tetragonal intermetallic LaY3Cu4 [P4/mmm, #123]
functional: DFT (r2SCAN)
energy above hull: 41 meV/atom
cohesive energy: 4.17 eV/atom
states at Fermi level: 0.59 per eV per atom
unenhanced Sommerfeld coefficient: 11.20 mJ/(mol K²)
density: 6.33 g/cm³

tetragonal RuSb2O6 [P4_2/mnm, #136]
functional: DFT (r2SCAN)
energy above hull: 92 meV/atom
cohesive energy: 4.47 eV/atom
states at Fermi level: 0.32 per eV per atom
unenhanced Sommerfeld coefficient: 6.66 mJ/(mol K²)
density: 6.98 g/cm³
formation energy with spin-orbit coupling: -1.302 eV/atom

monoclinic ReMoB4 (rhenium molybdenum boride) [Cm, #8]
functional: PBEsol+DMFT
electronic heat capacity coefficient γ: 3.408 mJ/(mol K²)

trigonal ZrTi2Te6 (zirconium titanium telluride) [P-31m, #162], 2D form, 1L nanosheet
functional: PBEsol+DMFT
electronic heat capacity coefficient γ: 13.050 mJ/(mol K²)

wurtzite MgSe [P63mc]
functional: r2SCAN+rVV10
isochoric heat capacity (50 K): 14.2 J/(mol K)
isochoric heat capacity (100 K): 28.0 J/(mol K)
isochoric heat capacity (200 K): 41.6 J/(mol K)
isochoric heat capacity (298 K): 45.8 J/(mol K)
isochoric heat capacity (600 K): 48.8 J/(mol K)
isochoric heat capacity (1000 K): 49.4 J/(mol K)
measured: MgSe (rock salt, Fm-3m): heat capacity 47.98 J/(mol K) (298 K)

Ti3CuGa2 [P4/mmm]
functional: DFT (r2SCAN)
energy above hull: 48 meV/atom
cohesive energy: 4.32 eV/atom
states at Fermi level: 0.49 per eV per atom
unenhanced Sommerfeld coefficient: 6.96 mJ/(mol K²)
density: 6.37 g/cm³

YCoSn2 [Immm]
functional: DFT (r2SCAN)
energy above hull: 80 meV/atom
cohesive energy: 4.24 eV/atom
states at Fermi level: 0.41 per eV per atom
unenhanced Sommerfeld coefficient: 3.92 mJ/(mol K²)
density: 7.47 g/cm³
formation energy with spin-orbit coupling: -0.400 eV/atom

hexagonal Mn3SbTe3 [P6_3/m, #176]
functional: r2SCAN+rVV10
vibrational entropy (50 K): 49.7 J/(mol K)
vibrational entropy (100 K): 125.3 J/(mol K)
vibrational entropy (200 K): 230.3 J/(mol K)
vibrational entropy (298 K): 296.1 J/(mol K)
vibrational entropy (600 K): 416.5 J/(mol K)
vibrational entropy (1000 K): 505.4 J/(mol K)

tetragonal intermetallic LuIn2Sn [P4/mmm, #123]
functional: DFT (r2SCAN)
energy above hull: 26 meV/atom
cohesive energy: 3.48 eV/atom
states at Fermi level: 0.43 per eV per atom
unenhanced Sommerfeld coefficient: 4.08 mJ/(mol K²)
density: 8.96 g/cm³
formation energy with spin-orbit coupling: -0.382 eV/atom

RuSbS [P21/c]
functional: DFT (r2SCAN)
isochoric heat capacity (50 K): 11.4 J/(mol K)
isochoric heat capacity (100 K): 35.1 J/(mol K)
isochoric heat capacity (200 K): 59.1 J/(mol K)
isochoric heat capacity (298 K): 66.9 J/(mol K)
isochoric heat capacity (600 K): 72.6 J/(mol K)
isochoric heat capacity (1000 K): 74.1 J/(mol K)

rhombohedral CoScB2O6 [R-3, #148]
functional: r2SCAN, quasi-harmonic to first order, at constant pressure, with the electrons' part, if any
heat capacity at constant pressure at 300 K by r2SCAN: 150 J/(mol K)

Rb2WCl6 [C2/m]
functional: r2SCAN+U+rVV10
isochoric heat capacity (50 K): 99.0 J/(mol K)
isochoric heat capacity (100 K): 158.4 J/(mol K)
isochoric heat capacity (200 K): 200.7 J/(mol K)
isochoric heat capacity (298 K): 212.4 J/(mol K)
isochoric heat capacity (600 K): 221.4 J/(mol K)
isochoric heat capacity (1000 K): 223.2 J/(mol K)

monoclinic Au2InTe3 (gold indium telluride) [Cc, #9]
functional: r2SCAN+rVV10
vibrational entropy (50 K): 73.8 J/(mol K)
vibrational entropy (100 K): 146.4 J/(mol K)
vibrational entropy (200 K): 239.4 J/(mol K)
vibrational entropy (298 K): 297.0 J/(mol K)
vibrational entropy (600 K): 400.2 J/(mol K)
vibrational entropy (1000 K): 476.4 J/(mol K)

cubic intermetallic HfFeIrIn [F-43m, #216], biaxially strained by -1.2% in the (110) plane
functional: PBEsol+DMFT
electronic heat capacity coefficient γ: 2.508 mJ/(mol K²)

1T-titanium diselenide (TiSe2) [P-3m1, #164], at p = 0.5 GPa
functional: PBEsol+DMFT
electronic heat capacity coefficient γ: 1.746 mJ/(mol K²)

cubic intermetallic Ni7Mg [Fm-3m, #225]
functional: PBEsol+DMFT
electronic heat capacity coefficient γ: 100.56 mJ/(mol K²)

tetragonal Sc2ZrAgN (scandium zirconium silver nitride) [P4/mmm, #123]
functional: DFT (r2SCAN)
energy above hull: 41 meV/atom
cohesive energy: 5.23 eV/atom
states at Fermi level: 0.77 per eV per atom
unenhanced Sommerfeld coefficient: 9.05 mJ/(mol K²)
density: 5.80 g/cm³

PdSn3 with 7 of 24 Sn atoms replaced by Al
functional: DFT (r2SCAN)
remark: it fails the test of stability
volume change on forming from the elements: -2.46 %
heat of formation: -0.340 eV/atom
energy above competing phases: 0.10 eV/atom

cubic Ti6Sn2C (titanium tin carbide) [Fm-3m, #225]
functional: DFT (r2SCAN)
energy above hull: 28 meV/atom
cohesive energy: 5.21 eV/atom
states at Fermi level: 0.34 per eV per atom
unenhanced Sommerfeld coefficient: 7.20 mJ/(mol K²)
density: 6.08 g/cm³
formation energy with spin-orbit coupling: -0.519 eV/atom

trigonal Zr6O (zirconium oxide) [P-31m, #162]
functional: DFT (r2SCAN)
energy above hull: 15 meV/atom
cohesive energy: 6.14 eV/atom
states at Fermi level: 0.57 per eV per atom
unenhanced Sommerfeld coefficient: 9.38 mJ/(mol K²)
density: 6.53 g/cm³

rhombohedral AgSb6Te10 [R-3m, #166]
functional: r2SCAN+rVV10
energy above hull: 0.0 meV/atom
cohesive energy: 2.77 eV/atom
states at Fermi level: 0.27 per eV per atom
unenhanced Sommerfeld coefficient: 11.1 mJ/(mol K²)
density: 6.53 g/cm³
formation energy with spin-orbit coupling: -0.116 eV/atom

tetragonal intermetallic Yb2Cu2In [P4/mbm, #127]
functional: DFT (r2SCAN)
cohesive energy: 3.21 eV/atom
states at Fermi level: 0.89 per eV per atom
unenhanced Sommerfeld coefficient: 10.45 mJ/(mol K²)
density: 9.32 g/cm³
formation energy with spin-orbit coupling: -0.383 eV/atom

hexagonal Ni3CoSiGe [P-6m2, #187]
functional: PBEsol+DMFT
electronic heat capacity coefficient γ: 13.812 mJ/(mol K²)

tetragonal EuZn2Ge2 (europium zinc germanide) [I4/mmm, #139]
functional: DFT (r2SCAN)
energy above hull: 6 meV/atom
cohesive energy: 3.02 eV/atom
states at Fermi level: 0.29 per eV per atom
unenhanced Sommerfeld coefficient: 3.45 mJ/(mol K²)
density: 7.28 g/cm³

Hf3GeN2 [P63/mmc]
functional: DFT (r2SCAN)
isochoric heat capacity (50 K): 35.4 J/(mol K)
isochoric heat capacity (100 K): 73.8 J/(mol K)
isochoric heat capacity (200 K): 109.8 J/(mol K)
isochoric heat capacity (298 K): 126.6 J/(mol K)
isochoric heat capacity (600 K): 142.8 J/(mol K)
isochoric heat capacity (1000 K): 147.0 J/(mol K)

YPSe2S2 [P-1]
functional: r2SCAN+rVV10
isochoric heat capacity (50 K): 41.4 J/(mol K)
isochoric heat capacity (100 K): 82.8 J/(mol K)
isochoric heat capacity (200 K): 118.8 J/(mol K)
isochoric heat capacity (298 K): 133.2 J/(mol K)
isochoric heat capacity (600 K): 144.6 J/(mol K)
isochoric heat capacity (1000 K): 147.6 J/(mol K)

orthorhombic AlZnON [Pmc2_1, #26]
functional: DFT (r2SCAN)
vibrational entropy (50 K): 2.8 J/(mol K)
vibrational entropy (100 K): 14.0 J/(mol K)
vibrational entropy (200 K): 40.0 J/(mol K)
vibrational entropy (298 K): 64.4 J/(mol K)
vibrational entropy (600 K): 120.8 J/(mol K)
vibrational entropy (1000 K): 168.8 J/(mol K)

tetragonal intermetallic Y2ZrPt9 [P4/mmm, #123]
functional: DFT (r2SCAN)
energy above hull: 0.0 meV/atom
cohesive energy: 6.51 eV/atom
states at Fermi level: 0.52 per eV per atom
unenhanced Sommerfeld coefficient: 14.6 mJ/(mol K²)
density: 16.6 g/cm³
formation energy with spin-orbit coupling: -1.047 eV/atom

tetragonal KAgSe2 (potassium silver selenide) [P4/mbm, #127], element: Ag
functional: r2SCAN+rVV10, harmonic, at constant volume
harmonic heat capacity at 298 K by r2SCAN: 96.0 J/(mol K)

cubic Co23B6 (cobalt boride) [Fm-3m, #225]
functional: DFT (r2SCAN)
vibrational entropy (50 K): 32 J/(mol K)
vibrational entropy (100 K): 162 J/(mol K)
vibrational entropy (200 K): 450 J/(mol K)
vibrational entropy (298 K): 679 J/(mol K)
vibrational entropy (600 K): 1140 J/(mol K)
vibrational entropy (1000 K): 1499 J/(mol K)

tetragonal La2Zn4Al3Si (lanthanum zinc aluminum silicide) [P-4m2, #115]
functional: DFT (r2SCAN)
energy above hull: 56 meV/atom
cohesive energy: 3.37 eV/atom
states at Fermi level: 0.29 per eV per atom
unenhanced Sommerfeld coefficient: 6.8 mJ/(mol K²)
density: 5.50 g/cm³

tetragonal intermetallic RhAl8 [I4/mmm, #139]
functional: PBEsol+DMFT
electronic heat capacity coefficient γ: 11.115 mJ/(mol K²)